First-principles data

1. trigonal HfZr2Se6 [P-3m1, no. 164]: derived from r2SCAN and from the RPA on formation and cohesion (on r2SCAN's orbitals) RPA–DFT formation energy discrepancy 0.079 eV per atom